DFT results

formula	space group	functional	result
Ga3BiTe2	I4/mmm	vdW-DF3-opt1	unit cell volume (12 atoms) 303.3 Å³
Cr3SnO8	C2/m	MACE-MPA-0 (machine-learned potential)	unit-cell volume (24 atoms) 257.3 Å³
Cs2AgHgCl6	I4/mmm	r²SCAN+rVV10	unit cell volume (20 atoms) 580.0 Å³
Ta5Pt	Cmmm	r²SCAN+rVV10	volume of the unit cell 207.0 Å³; number of formula units Z 2
Ga4Ge2TeSe	I-4	MS-PBEl	cell volume (16 atoms) 411.1 Å³
antifluorite lithium sulfide	Fm-3m	r²SCAN	unit-cell volume 183.6 Å³; number of formula units Z 4; volume per atom 15.30 Å³
MgIr2Ga	Fm-3m	HSE06	cell volume (16 atoms) 223.7 Å³; volume per atom 13.98 Å³
ordered InP0.125As0.5Sb0.375	R3m	GGA-PBEsol	volume of the conventional unit cell (hexagonal axes) 1450 Å³; number of atoms in the cell 48; volume per atom 30.22 Å³
AgAlSiTe4	I-4	HSE06	cell volume V (Z = 2) 434.5 Å³
Hf3TiIn	Cmcm	r²SCAN	volume of the conventional unit cell 419.8 Å³; number of atoms in the cell 20
CuMg2InSe4	Cm	r²SCAN+rVV10	unit cell volume 402.1 Å³; number of formula units Z 2
V4Co5RhPt2	Cm	optPBE-vdW	unit cell volume 300.3 Å³; number of atoms in the cell 24